Computed values

At the DFT (r2SCAN) level, hexagonal Ti<sub>4</sub>ZnInO<sub>2</sub> (P-6m2, No. 187) shows an In 5p orbital occupancy per atom of 2.3, an E<sub>F</sub>-referenced center of mass of the occupied In 5p partial DOS of -3.66 eV, an O 2p orbital occupancy per atom of 4.9 and an E<sub>F</sub>-referenced center of mass of the occupied O 2p partial DOS of -8.06 eV.
According to DFT (r2SCAN), orthorhombic NaTlCa<sub>2</sub>F<sub>8</sub> (Pmmm, No. 47) has a volume per atom of 13.4 Å^3/atom.
At the DFT (r2SCAN) level, delta-Mg(BH<sub>4</sub>)<sub>2</sub> (remark: has imaginary modes) shows a frequency of the most unstable phonon mode of -232 cm⁻¹ and an ω<sub>max</sub> of 2552 cm⁻¹.
At the DFT (PBEsol) level, triclinic YIn<sub>2</sub>ScO<sub>6</sub> (P1, No. 1) shows a calculated smallest direct gap of 2.560 eV.
According to DFT (r2SCAN), CuGa2AsS2 (I-4m2) has a length of lattice vector a of 3.843 Å, a cell length c of 16.23 Å, a density of 4.738 g/cm3 and a mean nearest-neighbour distance of 2.333 Å.
At the DFT (r2SCAN) level, hexagonal YN (P6<sub>3</sub>/mmc, No. 194) (temperature: 300 K) shows a κ<sub>L</sub>,a of 34 W/mK, a lattice thermal conductivity along [010] of 34 W/mK and a LTC along the c-axis of 69 W/mK.
At the DFT (r2SCAN) level, Ca2TiO4 (Pnma) shows a B/G ratio of 2.01, a longitudinal sound velocity of 6.99 km/s, a transverse sound velocity of 3.83 km/s, a Debye velocity of 4.27 km/s, a characteristic Debye temperature Θ of 518 K and a κ<sub>L</sub>,min of 1.4 W/mK.
According to r2SCAN+rVV10, CmTe2 (P4/nmm) has a volume per atom of 29.7 Å^3/atom.
At the hybrid DFT (HSE06) level, a neutral S vacancy defect (site 2 of 2) in monoclinic Y<sub>4</sub>SiSeS<sub>2</sub> (P2/m, No. 10) (32-site supercell, all Δμ = 0 relative to the elemental phases) (remark: doubtful: it includes the strain energy of another functional's geometry) shows a ΔE<sub>f</sub> of 4.48 eV.
According to DFT (r2SCAN), ZrAg2Zn (P4mm) has a wavelength at the reflectance minimum of 400 nm and a dip reflectivity R<sub>dip</sub> of 38 %.
At the DFT (r2SCAN) level, Mg2AuGa (P21/m) shows a B<sub>0</sub> of 67 GPa.
At the DFT (r2SCAN) level, orthorhombic SrPd<sub>6</sub>In<sub>6</sub> (Immm, No. 71) shows a formation energy of -0.58 eV/atom.